La-Pd-Pt-Zn compound LaPdPtZn2 in Imm2 by r2SCAN meta-GGA -> color coordinate L* 77, CIE 1976 a* coordinate 3, CIELAB b* 5, CIELAB chroma 6
Ba3Sr9Al4O16F4 in P422, at 300 K by r2SCAN meta-GGA -> wavenumber below which vibrational modes carry 50% of the heat current 58 cm^-1, wavenumber below which vibrational modes carry 90% of the heat current 355 cm^-1